Computed values

* Pd3Zn (P-6m2): PBEsol unit cell volume 57.03 Å³, number of formula units Z 1
* MgAuAl4 (C2/m): r²SCAN volume of the unit cell 201.9 Å³, number of formula units Z 2, volume per atom 16.82 Å³
* zinc-blende mercury selenide (#216): MACE-MPA-0 (machine-learned potential) unit cell volume 248.9 Å³, number of atoms in the cell 8
* O$_{4}$Se$_{2}$TeZn$_{3}$ (#198): r2SCAN+rVV10 unit cell volume (40 atoms) 784.4 Å³